Task: estimate the r²SCAN+rVV10 result for amorphous Sn51In23Hf17Zn9 oxide (remark: a learned potential made the glass).
Answer: mean Born effective charge (BEC) on hafnium atoms 4.90 e, mean Born effective charge (BEC) on indium atoms 3.35 e, mean Born effective charge (BEC) on oxygen atoms -2.17 e, mean Born effective charge (BEC) on tin atoms 4.10 e and mean Born effective charge (BEC) on zinc atoms 2.23 e

Task: estimate the r²SCAN+rVV10 result for a-(BaO)0.33(SiO2)0.33(ZrO2)0.242(La2O3)0.099 (remark: a learned potential made the glass).
Answer: mean Born effective charge (BEC) on barium atoms 2.73 e, mean Born effective charge (BEC) on lanthanum atoms 3.97 e, mean Born effective charge (BEC) on oxygen atoms -2.17 e, mean Born effective charge (BEC) on silicon atoms 3.13 e and mean Born effective charge (BEC) on zirconium atoms 4.57 e